Calculated properties

| Crystal | Symmetry | Method | Remark | Result |
|---|---|---|---|---|
| Fe₃Cr₂Ge₂ | R3m, rhombohedral | r²SCAN | - | average net Bader charge per Cr atom 0.63 e; average net Bader charge per Fe atom 0.05 e; average net Bader charge per Ge atom -0.71 e |
| ThGeI₆ | P3̄1m, trigonal | r²SCAN+rVV10 | - | E above hull 52 meV per atom; cohesive energy 3.33 eV per atom; mass per unit volume 5.11 g/cm^3; E_form (SOC) -0.927 eV per atom |
| TiAgAl2 | P4/mmm | r²SCAN | - | electric field gradient V_zz at Al 2.34 ×10²¹ V/m²; EFG asymmetry parameter η at the Al site 0.01; absolute value of the nuclear quadrupole coupling constant of aluminum 8.29 MHz; highest Al NQR frequency 2.49 MHz |
| BeCs₂Te₂ | Ibam, orthorhombic | HSE | - | calculated E_g (direct) 3.33 eV; bandgap calculated with spin–orbit coupling (SOC) 3.13 eV; calculated smallest same-k valence-to-conduction gap with SOC 3.22 eV |
| Zn₈Au₂Hf | Immm, orthorhombic | r²SCAN | - | bandgap calculated with spin–orbit coupling (SOC) 0.00 eV |
| Fm3̄m LaSe(100) grown on P6₃/m Si₃N₄(101̄0) | - | r²SCAN+rVV10 | this method failed a lab check: work of separation | ideal work of separation 2.12 J m-2 |
| Mn3O2F6 | P-1 | r²SCAN+U | - | magnetic polarization J 1.03 T; electron spin polarisation at ε_F 100 % |
| In₂Zn₂SrBa | P3̄m1, trigonal | r²SCAN | - | ε_2^inter(3 eV) 11; ε_2^inter(5 eV) 3.8 |